[r²SCAN+rVV10] GaSiS [P-3m1]: total magnetic moment = 0.00 μB per formula unit
[r²SCAN+rVV10] ZnIn2TeS3 [No. 10]: total magnetic moment = 0.00 μB per formula unit
[r²SCAN] BaO3 (barium oxide) [No. 41]: total magnetic moment = 0.00 μB per formula unit
[r²SCAN] ZrAl2Si (zirconium aluminum silicide) [No. 139]: total magnetic moment = 0.00 μB per formula unit
[v2-sregTM] La2CoCuO6 (lanthanum cobalt copper oxide) [No. 148]: total magnetic moment = 2.0 μB per formula unit
[HSE12s] DyAgPb intermetallic [No. 186] (remark: another spin order may be lower): total magnetic moment = 5.05 μB per formula unit
[r²SCAN+SOC] Hf2CrIr intermetallic [No. 123]: total magnetic moment = 1.05 μB per formula unit
[HSE06] Ba3CaTb8Pd4O20 [No. 79] (remark: 4f moments left out): total magnetic moment = 0.00 μB per formula unit
[GGA-PBE] L10 CrPd: total magnetic moment = 0.00 μB per formula unit
[r²SCAN] TcIrPtBe intermetallic [No. 99]: total magnetic moment = 0.00 μB per formula unit
[r²SCAN] Sc3Zn4Al2 [C2/m]: total magnetic moment = 0.76 μB per formula unit
[r²SCAN] LiAlN (lithium aluminum nitride) [No. 164]: total magnetic moment = 0.00 μB per formula unit
[LAK] Co3Pt2Cu3 intermetallic [No. 99]: total magnetic moment = 6.60 μB per formula unit
[r²SCAN] KBaTiTaO6 [No. 160]: total magnetic moment = 0.00 μB per formula unit
[r²SCAN+rVV10] HfGaGe [Cmcm]: total magnetic moment = 0.00 μB per formula unit
[r²SCAN+U] LiNiNbO4 (lithium nickel niobium oxide) [No. 95] (remark: the magnetic order is undecided): total magnetic moment = 2.00 μB per formula unit
[HSE12s] NiPt2Cu3 intermetallic [No. 47] (remark: another spin order may be lower): total magnetic moment = 1.77 μB per formula unit
[r²SCAN] KAg4F4 [I4/m]: total magnetic moment = 0.00 μB per formula unit
[r²SCAN] rubidium hexafluorophosphate (RbPF6) [No. 148]: total magnetic moment = 0.00 μB per formula unit
[r²SCAN] AgGa(SeO3)2 [No. 164]: total magnetic moment = 0.00 μB per formula unit
[r²SCAN] K3SiTe3 [No. 12]: total magnetic moment = 0.00 μB per formula unit
[r²SCAN] Li2HfV2O5 (lithium hafnium vanadium oxide) [No. 2]: total magnetic moment = 0.00 μB per formula unit
[HSE06] CeRh2Ge2 (cerium rhodium germanide) [No. 139] (remark: doubtful; other calculations of this phase find no net moment): total magnetic moment = 0.86 μB per formula unit
[r²SCAN] YRe4B4 (yttrium rhenium boride) [No. 86]: total magnetic moment = 0.00 μB per formula unit
[r²SCAN] BaCd2Bi2 [I4/mmm]: total magnetic moment = 0.00 μB per formula unit
[GGA-PBE] TmIr2B (thulium iridium boride) [No. 180] (remark: 4f moments left out): total magnetic moment = 0.00 μB per formula unit
[GGA-PBEsol] Fe2Co3Ge (iron cobalt germanide) [No. 164]: total magnetic moment = 9.73 μB per formula unit
[r²SCANh] CsNa3TiS4 (cesium sodium titanium sulfide) [No. 215]: total magnetic moment = 0.00 μB per formula unit
[GGA-PBEsol] Co2FeSn intermetallic [No. 123] (remark: another spin order may be lower): total magnetic moment = 5.25 μB per formula unit
[r²SCAN] Fe2Co4GaSi (iron cobalt gallium silicide) [No. 123]: total magnetic moment = 11.00 μB per formula unit
[HSE06] UGeSe [I4/mmm] (remark: other calculations of this phase find no net moment): total magnetic moment = 2.13 μB per formula unit
[r²SCAN+U] CoAsO4 [No. 109]: total magnetic moment = 0.00 μB per formula unit